Calculated properties

[r2SCAN] Sn₂Rh₂Sr (I4/mmm): σ_abs/V for a small spherical nanoparticle in water at λ = 400–700 nm = 18 μm²/μm³, σ_abs/V for a small spherical nanoparticle in water at λ = 700–1350 nm = 7.2 μm²/μm³
[r2SCAN] TiZrC₂ (R-3m): σ_abs/V for a small spherical nanoparticle in water at λ = 400–700 nm = 13 μm²/μm³, σ_abs/V for a small spherical nanoparticle in water at λ = 700–1350 nm = 6.2 μm²/μm³